First-principles data

compound, space group, functional, "MFP below which phonons contribute 50% of κ_lat at 300 K (HSE06, BTE) [nm]", four-phonon scattering rate normalized to the total rate for heat-carrying phonons at 300 K (BTE at the HSE06 level) [%]
Sc2InN, "P63/mmc, No. 194", HSE, 28.1, 9.6